Simulation summary

1. Tl2Sm2NpS6 (C2/m, no. 12): r²SCAN+rVV10 sizes of spin moments without 4f moments (with spin-orbit coupling, Np) 2.80 μB